First-principles data

r2SCAN meta-GGA gives neutral Va_Se in Sr₃SnSeS₃ (R3m) (at the Se-rich extreme) an E_f of 5.10 eV.

r2SCAN+rVV10 gives C₁₆H₂₂Ce₂O₁₄P₄ (P1̄) a second-order elastic constant C44 of 23.0 GPa, a second-order elastic constant C55 of 11.4 GPa, a second-order elastic constant C66 of 11.6 GPa, a second-order elastic constant C14 of 4.0 GPa, a second-order elastic constant C15 of -3.4 GPa and a second-order elastic constant C16 of 0.1 GPa.

r2SCAN meta-GGA predicts that CuRuF5 (Imm2) has a plasma energy of 1.51 eV, a square root of the mean-square Fermi velocity of 1.81 ×10⁵ m/s, a figure of merit ρ_0λ of 40.1 ×10⁻¹⁶ Ω m², a min. plasma freq. of 0.73 eV, a highest plasma frequency ω_p in any direction of 1.99 eV and a resistivity × MFP along the best axis of 23.0 ×10⁻¹⁶ Ω m².

r2SCAN meta-GGA predicts that YRh₂GeAs (I4mm) has a minimum optical phonon frequency ω_min at the Γ point (imaginary modes negative) of 112.6 cm-1.

DFT-LDA gives AgCu₂Al (Ama2) a DOS near E_F (about ±0.2 eV) of 0.307 states/eV per atom.

r2SCAN meta-GGA predicts that LaNi4As2 (R-3m) has a G-modulus of 33.2 GPa, an elastic modulus (E) of 92.3 GPa, a transverse contraction ratio of 0.39, a calculated density of 8.16 g/cm³, a modulus of hydrostatic compression of 139 GPa and a Ranganathan–Ostoja-Starzewski anisotropy index of 41.

HSE06 hybrid DFT gives MnBPO₄(OH)₂ (P3₁21) a computed direct band gap of 6.02 eV.

N12 predicts that B2 lanthanum monophosphide (remark: doubtful: the cell is unstable against strain in DFT) has a C11 of 129.8 GPa, a C12 of 52.91 GPa, a C13 of 53.94 GPa, a C33 of 129.9 GPa and a C44 of -3.62 GPa.

PBEsol+SOC predicts that Ni_Ga in Heusler Co₂MnGa (Fm3̄m) (doped with 25% nickel) has a DOS near E_F (about ±0.4 eV) of 0.912 states/eV per atom, a net μ_spin per cell of 18.74 μ_B, a maximum spin magnetic moment on a single atom of 2.682 μ_B and a maximum magnitude of the site-projected orbital moment of 0.069 μ_B.

r2SCAN meta-GGA gives NbRhZn (P6₃/mmc) an avg. Bader charge (Nb) of 1.03 e, an avg. Bader charge (Rh) of -1.01 e and an avg. Bader charge (Zn) of -0.02 e.

r2SCAN+rVV10 gives SnBi₃ (Pmmn) a principal EFG component V_zz at the Sn site of 4.75 ×10²¹ V/m² and an EFG asymmetry parameter η at the Sn site of 0.13.

r2SCAN+U predicts that KU(BO3)2 (R-3) has a m_e* of 1.70 m0.

r2SCAN+rVV10 with HSE06 band edges predicts that barium zinc oxysulfide (001) on SrAgP(0001) has a ΔE_v (BaZnOS relative to SrAgP) of -2.59 eV and a ΔE_c (BaZnOS relative to SrAgP) of -0.15 eV.

r2SCAN+rVV10 gives amorphous Ge23P7Se39S31 (remark: a learned potential made the glass; this method failed its lab check; its conductivities tend to be low) a κ_AF at 600 K of 0.147 W/mK.

r2SCAN meta-GGA gives the (111) surface of Rh (Fm-3m) an adsorption energy of CO calculated with the r²SCAN functional of -2.112 eV.

r2SCAN meta-GGA gives Sc₃InO (Pm3̄m) a density of states at the Fermi level of 0.65 per eV per atom.